BaAg2RhCl8 (space group P-1); r²SCAN+rVV10; magnetization M 0.1 Bohr magnetons per atom
intermetallic Ti<sub>2</sub>Ni<sub>3</sub>Ir<sub>3</sub> (space group Pmmm); r²SCAN+rVV10; magnetization M 0.1 Bohr magnetons per atom
intermetallic La<sub>2</sub>Ni<sub>16</sub>Cu (space group R3m); r²SCAN; magnetization M 0.4 Bohr magnetons per atom
NaEuBO<sub>3</sub> (space group C2/m); r²SCAN; magnetization M 1.2 Bohr magnetons per atom
intermetallic Sc<sub>2</sub>CoNi (space group P4/mmm); r²SCAN; magnetization M 0.2 Bohr magnetons per atom
Ca5In2Sb6 (space group Pbam); r²SCAN+rVV10; magnetization M 0.0 Bohr magnetons per atom
FeNb2S4 (space group P-3m1); r²SCAN+rVV10; magnetization M 0.0 Bohr magnetons per atom
intermetallic Fe<sub>2</sub>Co<sub>3</sub>Ir<sub>2</sub> (space group C2/m); r²SCAN; magnetization M 1.7 Bohr magnetons per atom
silver gallium sulfide AgGaS<sub>2</sub> (space group R-3m); PBEsol; magnetization M 0.0 Bohr magnetons per atom
NiRhVS4 (space group Imma); r²SCAN; magnetization M 0.0 Bohr magnetons per atom
lanthanum niobium oxide LaNb<sub>3</sub>O<sub>9</sub> (space group C2/m); PBEsol; magnetization M 0.0 Bohr magnetons per atom
titanium selenide Ti<sub>2</sub>Se<sub>3</sub> (space group R-3c); r²SCAN; magnetization M 0.4 Bohr magnetons per atom
potassium lanthanum cobalt germanide KLaCo<sub>3</sub>Ge<sub>3</sub> (space group P4/nmm); PBEsol; magnetization M 0.0 Bohr magnetons per atom
VO2 (space group I41/amd); PBEsol; magnetization M 0.3 Bohr magnetons per atom
C14 ScMn2 (space group P63/mmc); PBE0; magnetization M 0.0 Bohr magnetons per atom
BaRhBiAs (space group P4/nmm); r²SCAN+rVV10; magnetization M 0.1 Bohr magnetons per atom
iron zirconium fluoride FeZr<sub>3</sub>F<sub>15</sub> (space group R-3c); r²SCAN+U; magnetization M 0.3 Bohr magnetons per atom
TbOsGa3 (space group Pm-3m); r²SCAN (remark: 4f moments left out); magnetization M 0.0 Bohr magnetons per atom
K2PdCu2Cl8 (space group C2/m); PBEsol; magnetization M 0.2 Bohr magnetons per atom
intermetallic MoRu<sub>2</sub> (space group Cmcm); r²SCAN; magnetization M 0.0 Bohr magnetons per atom
copper gold scandium sulfide CuAuSc<sub>2</sub>S<sub>4</sub> (space group Pmc2<sub>1</sub>); r²SCANh; magnetization M 0.0 Bohr magnetons per atom
MgMoF6 (space group C2/m), sheet, 1 layer; LDA; magnetization M 0.2 Bohr magnetons per atom
Y3Co (space group Pnma); r²SCAN; magnetization M 0.0 Bohr magnetons per atom
Li7Ru6O18 (space group C2/m); r²SCAN; magnetization M 0.0 Bohr magnetons per atom